First-principles data

According to r2SCAN+U, CsPdMoF6 (Imma) has a density ρ of 4.61 g/cc.